First-principles data

| crystal | space group | case | method | remark | result |
|---|---|---|---|---|---|
| orthorhombic lutetium chromite | - | (121)-oriented surface | DFT (r2SCAN) | on (121), O next to Cr and Lu, H to O | r²SCAN co-adsorption energy of adjacent H$_{2}$O fragments -2.47 eV |
| Ni(001) on CeO$_{2}$(111) (fluorite structure) | - | - | r²SCAN+rVV10 | this method failed a lab check: a work of adhesion's change between two substrates | work of separation 2.00 J/m2; adhesion work (no more than twice the surface energy of the metal) 2.00 J/m2; Young's contact angle 108 degrees |
| PaCa$_{5}$N$_{5}$ | C2/m | - | DFT (r2SCAN) | - | conduction-band effective mass at 15° from [101] 0.45 m0; conduction-band effective mass at 13° from [10$\bar{1}$] 0.46 m0; electron effective mass along the b axis 0.60 m0 |
| SnGaLiO$_{4}$ | Imma | - | DFT (r2SCAN) | - | energy separation between the two highest valence bands 0.07 eV |
| C14 CaAl2 | P63/mmc | - | DFT (r2SCAN) | - | optical reflectivity R at 450 nm 61 %; optical reflectivity R at 550 nm 57 %; optical reflectivity R at 633 nm 56 %; optical reflectivity R at 650 nm 57 % |
| SnAl$_{4}$Sb$_{2}$Te | I$\bar{4}$ | - | r²SCAN+rVV10 | - | modulus of elasticity in shear 29 GPa; Young modulus 74 GPa |
| triclinic niobium trisulfide | - | (10$\bar{2}$)-oriented surface, top layer S, then half a layer of S, S, S, half a layer of Nb, S, S, S, half a layer of S and S, from the bulk band edges | r²SCAN+rVV10 | - | surface ionization potential (IP) 4.83 eV |
| GeSi | Pmma | - | hybrid DFT (HSE06) | - | electronic part of the relative permittivity (ε$_{el}$) 12.6; refraction index 3.55; birefringence 0.007; sub-bandgap reflectance 0.315; electronic polarizability 8.11 Å³ per formula unit |
| Hf$_{2}$GeO$_{6}$ | P2$_{1}$/c | NSP calculation | DFT (r2SCAN) | - | calculated minimum vertical gap between the valence and conduction bands 4.82 eV |
| double perovskite ScSr$_{2}$SbO$_{6}$ | P2$_{1}$/c | vacant Sr site, at the chemical potential limit most favorable to the defect | r²SCAN with HSE06 band edges | - | defect formation energy at mid-gap 0.31 eV |
| NbScSi$_{2}$O$_{8}$ | I$\bar{4}$m2 | - | DFT (r2SCAN) | - | E$_{hull}$ 44 meV atom⁻¹; cohesive energy E$_{c}$ 6.69 eV atom⁻¹; crystal density 4.29 g/cm3 |
| wurtzite MgS | P63mc | - | hybrid DFT (HSE06) | - | calculated minimum vertical gap between the valence and conduction bands 4.57 eV |
| Fd$\bar{3}$m TiW(100) [bcc (100)]/Fm$\bar{3}$m MgO(100) interface | - | - | r²SCAN+rVV10 | this method failed a lab check: work of separation | work of separation 1.03 J/m2 |
| Ru$_{2}$Y$_{7}$Te$_{2}$ | Imm2 | - | DFT (r2SCAN) | - | ħω_p 1.51 eV; rms Fermi velocity ⟨v_F²⟩^(1/2) 2.15 ×10⁵ m/s; ρ$_{0λ}$ product 51.4 ×10⁻¹⁶ Ω m²; ω$_{p}$,min 1.08 eV; maximum plasma frequency 1.79 eV; best-axis ρλ 40.5 ×10⁻¹⁶ Ω m² |
| ZnGa2Se4 | P-42m | holes | HSE06 + spin-orbit coupling | - | maximum PF/τ at 300 K 12 ×10¹⁰ W/(m K² s); maximum PF/τ at 600 K 42 ×10¹⁰ W/(m K² s); maximum PF/τ at 900 K 71 ×10¹⁰ W/(m K² s) |
| CsCuScBr6 | P1 | - | r²SCAN+rVV10 | - | electron effective mass for density of states calculations 4.7 m0; effective DOS N$_{c}$ (T = 300 K) 2.5e+20 per cm³; ΔE to next CB (same spin) 2.44 eV; separation between E$_{c}$↑ and E$_{c}$↓ 2.49 eV; effective mass of a hole (m*$_{h}$) 3.8 m0; m$_{dh}$* 2.5 m0 |
| ZnNi$_{2}$As | P2$_{1}$/c | - | DFT (r2SCAN) | - | product of resistivity and electron mean free path along the least favourable axis 23.8 ×10⁻¹⁶ Ω m² |
| TlTh$_{2}$ | I4/mcm | (211)-oriented surface, top layer Tl, then Th | DFT (r2SCAN) | - | E$_{surf}$ 1.07 J/m2 |
| CrAgTl$_{2}$S$_{4}$ | C2/c | - | r²SCAN+rVV10 | - | average Bader volume per Tl atom 28.6 Å3; average Bader volume per Ag atom 20.5 Å3; average Bader volume per Cr atom 9.6 Å3; average Bader volume per S atom 27.2 Å3 |
| Al$_{3}$Pd$_{2}$Yb | P6/mmm | - | DFT (r2SCAN) | - | DOS at the Fermi level 1.04 per eV per atom |
| ZnSr$_{2}$P$_{2}$ | Cmc2$_{1}$ | vacant P site, 4a site at (0, 0.44, 0.8) | r²SCAN+rVV10 with HSE06 band edges | further charges may be stable | E$_{ZPL}$ (electron capture, initial charge +2) 0.97 eV; reorganization energy for electron capture by the q = +2 defect 0.28 eV; average phonon energy for electron capture in charge state +2 20 meV; lower limit of the Huang-Rhys parameter for electron capture at q = +2 14.2; configuration-coordinate crossing-point barrier for electron capture by the +2 charge state 0.43 eV; emission maximum assuming radiative electron capture by a center of charge +2 0.69 eV |
| SnRbH | P2$_{1}$/m | - | hybrid DFT (HSE06) | - | calculated minimum vertical gap between the valence and conduction bands 1.01 eV; calculated fundamental gap including spin–orbit effects 0.95 eV; calculated direct gap E$_{g}$,dir with spin-orbit coupling included 0.96 eV |
| BiAgCa | Pnma | - | SevenNet-l3i5 (machine-learned potential) | - | average volume per atom 27.3 Å³ per atom |
| SnCdSbAs | Cc | - | r²SCAN + spin-orbit coupling | The undoped crystal's own electrons and holes change the coefficient by 10 μV/K or more up to 10¹⁹ per cm³ at 300 K, up to 10¹⁹ at 600 K and up to 10²⁰ at 900 K, and the second set's often at heavier doping and lower temperature too. Those values, of which some even have their sign reversed, hang on the gap, and on giving electrons and holes the same relaxation time. r2SCAN usually makes a gap too narrow. HSE06 gives these bands a gap of 0.09 eV | Seebeck coefficient at zero doping and T = 300 K -74 μV/K; Seebeck coefficient at zero doping and T = 600 K -59 μV/K; Seebeck coefficient at zero doping and T = 900 K -58 μV/K |